{"formula": "orthorhombic Sr3WN4", "sg": "Pmn21", "case": "Sr self-interstitial (Sr_i)", "xc": "r²SCAN with HSE06 band edges", "remark": "further charges may be stable", "emission FWHM at room temperature for hole capture in charge state 0 [eV]": 0.32}
{"formula": "ZnSe", "case": "interstitial Ti (Ti_i)", "xc": "HSE06", "remark": "further charges may be stable", "emission FWHM at room temperature for hole capture in charge state +1 [eV]": 0.29}
{"formula": "baghdadite (Ca3ZrSi2O9)", "case": "Li at the Ca position (Li_Ca), 4e Wyckoff site, (x, y, z) = (0.36, 0.08, 0.39)", "xc": "r²SCAN with HSE06 band edges", "remark": "further charges may be stable", "free-to-bound emission linewidth at room temperature (electron capture in charge state 0) [eV]": 0.76}
{"formula": "orthorhombic ordered Mg0.5Zn0.5S", "sg": "Pmc21", "case": "Fe at the Mg position (Fe_Mg)", "xc": "r²SCAN with HSE06 band edges", "free-to-bound emission linewidth at room temperature (electron capture in charge state +1) [eV]": 0.34}